Simulation summary

orthorhombic CaNiSi2 [Cmcm, no. 63] was studied in r2SCAN, where its unscreened plasma frequency ω_p from the r²SCAN functional equals 5.04 eV, its 300 K resistivity of 8-nm-wide square nanowires calculated with the r²SCAN functional equals 25.3 μΩ cm, its r2SCAN electron-phonon resistivity at 77 K in the Ziman approximation equals 2.51 μΩ cm, its τ_Drude (300 K, r2SCAN) equals 10.2 fs, its r2SCAN relative temperature coefficient of the electron-phonon resistivity, d(ln ρ)/dT, at room temperature equals 0.380 % per K and its resistivity anisotropy ρ_max/ρ_min (r2SCAN) equals 2.24.
Within r²SCAN+rVV10 shifted to the HSE06 gap, trigonal BaTlBi [P3m1, no. 156] is found to have a calculated absorption edge offset above E_g of 0.24 eV, an energy at which direct absorption first reaches 10 per micrometre of 1.05 eV, an α_dir(589 nm) of 46 per μm and an ideal solar cell efficiency for a 0.5 μm thick absorber with direct absorption only of 21.8 %.
orthorhombic CuPb2P3 [Imm2, no. 44] was studied in HSE06, where its calculated band gap equals 0.0 eV.
Within r2SCAN, monoclinic NiPd3Zn [C2/c, no. 15] is found to have a V/N of 14 Å^3/atom.
rhombohedral InGaZnO4 [R3m, no. 160] (+1.5% uniaxial strain along [1-100]) was studied in PBEsol, where its minimum optical phonon frequency ω_min at the Γ point (imaginary modes negative) equals 86.42 1/cm.
Within r2SCAN, monoclinic LaYS3 [P21/m, no. 11] (at 600 K) is found to have a median group velocity v_g of the heat carriers in the direction of maximum thermal conductivity of 1.6 km/s and a median phonon scattering time for heat-carrying modes in the direction of best heat conduction of 2.2 ps.
hexagonal ScPtSi [P-6m2, no. 187] was studied in r2SCAN, where its unscreened free-carrier plasma energy ħω_p equals 4.31 eV, its smallest principal value of unscreened ħω_p equals 3.80 eV, its lowest-energy plasmon equals 14.90 eV, its solar-weighted absorptance of an optically thick sample equals 49 % and its width of the energy range where the principal components of Re ε differ in sign equals 0.00 eV.
tetragonal KIr2GeP [I4mm, no. 107] was studied in HSE06, where its calculated band gap with SOC equals 0.00 eV.